{"compound": "Au2AsPS8", "space_group": "P-4", "method": "MACE-MPA-0 (machine-learned potential)", "unit cell volume [Å³]": 278.5, "number of formula units Z": 1}
{"compound": "Na₂AgAuSe₂", "space_group": "#187", "method": "MS0", "cell volume [Å³]": 136.6, "number of formula units Z": 1}
{"compound": "Al₃BN₄", "space_group": "#160", "method": "revTPSS", "unit-cell volume (hexagonal axes) [Å³]": 226.2, "number of formula units Z": 3}
{"compound": "Ge₂N₂O", "space_group": "#36", "method": "PBEsol", "volume of the conventional unit cell (Z = 4) [Å³]": 277.2, "volume per atom [Å³]": 13.86}
{"compound": "FePt₂", "space_group": "#164", "method": "PBE", "cell volume [Å³]": 43.97, "number of atoms in the cell": 3, "volume per atom [Å³]": 14.66}
{"compound": "BaIr₅B₃", "space_group": "#69", "method": "r²SCAN", "unit-cell volume [Å³]": 4455, "number of atoms in the cell": 288, "volume per atom [Å³]": 15.47}
{"compound": "TaNiB4", "space_group": "Cmmm", "method": "PBEsol", "unit cell volume (Z = 4) [Å³]": 199.1}
{"compound": "AlB2-type magnesium diboride", "method": "vdW-DF3-opt2", "unit-cell volume [Å³]": 28.53, "number of formula units Z": 1}
{"compound": "Ni₃GeS₄", "space_group": "#38", "method": "PBEsol", "unit cell volume (Z = 2) [Å³]": 261.1}
{"compound": "ScAlN₂", "space_group": "#12", "method": "PET-OMat-S+D3(BJ) (machine-learned potential)", "volume of the unit cell [Å³]": 235.4, "number of formula units Z": 6}
{"compound": "Pd₄Cd₃Al", "space_group": "#139", "method": "r²SCAN", "volume of the conventional unit cell (Z = 2) [Å³]": 260.4}
{"compound": "Pu₂C₂Br", "space_group": "#15", "method": "r²SCAN", "unit cell volume [Å³]": 383.2, "number of atoms in the cell": 20}
{"compound": "Ge₂OF₂", "space_group": "#12", "method": "r2SCAN+rVV10", "volume of the conventional unit cell (Z = 4) [Å³]": 315.8, "volume per atom [Å³]": 15.79}
{"compound": "Sc₃Ni₇B₂", "space_group": "#65", "method": "r²SCAN", "conventional cell volume (Z = 2) [Å³]": 288.2}
{"compound": "helvine (Be₃Mn₄Si₃O₁₂S)", "method": "r2SCAN0", "cell volume V [Å³]": 562.1, "number of formula units Z": 2, "volume per atom [Å³]": 12.22}
{"compound": "ScTaGe", "space_group": "P4/nmm", "method": "r²SCAN", "unit cell volume (Z = 2) [Å³]": 113.6}
{"compound": "lutetium oxysulphide (Lu₂O₂S)", "space_group": "#164", "method": "r²SCAN", "cell volume V [Å³]": 76.80, "number of formula units Z": 1}
{"compound": "AlIn", "space_group": "#51", "method": "GAM", "volume of the conventional unit cell (4 atoms) [Å³]": 81.67, "volume per atom [Å³]": 20.42}
{"compound": "La₂AuCu", "space_group": "#31", "method": "PBEsol", "unit cell volume (Z = 2) [Å³]": 201.5, "volume per atom [Å³]": 25.19}
{"compound": "WMo₂", "space_group": "#164", "method": "SCAN", "unit cell volume (3 atoms) [Å³]": 46.62, "volume per atom [Å³]": 15.54}
{"compound": "Cr₃Ru", "space_group": "#63", "method": "PBEsol", "remark": "doubtful", "volume of the unit cell (Z = 4) [Å³]": 190.3}
{"compound": "InGa₃As₂Sb₂", "space_group": "#6", "method": "PBEsol", "cell volume V [Å³]": 215.3, "number of formula units Z": 1, "volume per atom [Å³]": 26.92}
{"compound": "Sb₃AsTe₃", "space_group": "#166", "method": "r2SCAN+rVV10", "volume of the unit cell (hexagonal axes, 42 atoms) [Å³]": 1284, "volume per atom [Å³]": 30.56}
{"compound": "Zr4MnNiAs2", "space_group": "Pm", "method": "r²SCAN", "unit cell volume (8 atoms) [Å³]": 145.4}
{"compound": "LiNaPb₂Br₆", "space_group": "#146", "method": "HSE06", "unit-cell volume (hexagonal axes) [Å³]": 964.4, "number of atoms in the cell": 30}
{"compound": "Li₄Sn₃O₈", "space_group": "#166", "method": "HSE06", "conventional cell volume (hexagonal axes, 45 atoms) [Å³]": 483.8}
{"compound": "tetragonal platinous sulfide", "method": "GFN1-xTB (tight binding)", "remark": "doubtful: it relaxed to a cell whose proportions differ from the given one's by over 8%", "unit cell volume (4 atoms) [Å³]": 74.50}
{"compound": "α-Ga₄GeO₈", "method": "r²SCAN", "unit cell volume (26 atoms) [Å³]": 282.1}
{"compound": "NbCrCo2", "space_group": "I4/mmm", "method": "r²SCAN", "conventional cell volume [Å³]": 211.0, "number of formula units Z": 4}
{"compound": "Ta2Li", "space_group": "P21/m", "method": "r²SCAN", "volume of the conventional unit cell [Å³]": 107.7, "number of formula units Z": 2}
{"compound": "TlSrLaWO₆", "space_group": "#216", "method": "PET-OMat-S (machine-learned potential)", "unit cell volume [Å³]": 649.2, "number of formula units Z": 4}
{"compound": "ZrSi2Ge3", "space_group": "I-4m2", "method": "PBEsol", "unit-cell volume [Å³]": 281.7, "number of atoms in the cell": 12}